formula  space group  functional  volume of the conventional unit cell (Z = 4) [Å³]  volume per atom [Å³]
orthorhombic FeMgMoO4  Imm2  HSE06  304.9  10.89